First-principles data

BeLi<sub>2</sub>F<sub>4</sub> in I-42m | r2SCAN meta-GGA | volume of the conventional unit cell (Z = 2): 138.8 Å³ | volume per atom: 9.912 Å³